## MgAl2Te2Se2 (space group #5)
HSE06 results
ion-clamped dielectric constant: 5.66
index of refraction: 2.38
birefringence: 0.015
electronic zero-frequency reflectivity R(0): 0.167
electronic part of the polarisability (αel): 29.1 Å³ per formula unit

## Sr2YPtO6 (space group #14)
HSE06 results
calculated minimum direct band gap: 0.98 eV